a fit to the RPA's screening (on r²SCAN's bands) predicts that AgHg2GaTe4 (I-42m) has a screening wave vector of 1.15 Å⁻¹.